## Ti2Co3Zn [R-3m]
SevenNet-l3i5 (machine-learned potential) results
bulk modulus: 191 GPa

## (111) inverse perovskite Ca3PbO surface, outermost layer a half layer of O, subsurface Ca3Pb
r²SCAN results
tensile surface stress averaged over directions: -0.5 N/m

## Pd6InGa [P4/mmm]
r²SCAN results
mean Bader basin volume (Pd): 16.0 Å³
mean Bader basin volume (In): 14.6 Å³
mean Bader basin volume (Ga): 12.0 Å³

## HfPd5Sb [P4/mmm]
r²SCAN results
states at Fermi level with spin-orbit coupling: 0.30 per eV per atom

## Ce2US6 [Immm, #71]
r²SCAN results
nearest neighbours (U–S): 2.78 Å
nearest neighbours (Ce–S): 2.82 Å

## Al0.5625Ga0.4375N/Al0.75Ga0.25N on Al0.75Ga0.25N(0001)
HSE06 with spin–orbit coupling results
electron barrier from the first layer into the second: 0.274 eV
calculated first layer's gap: 4.505 eV
calculated second layer's gap: 4.920 eV

## In4NAs3 [P3m1, #156], P = 6 GPa
HISS results
volume: 23 Å³ per atom

## Bi6ZnO4(AsO4)4 [P1]
r²SCAN results
energy above hull: 0.0 meV/atom
cohesive energy: 4.12 eV/atom
density: 7.27 g/cm³
formation energy with spin-orbit coupling: -1.335 eV/atom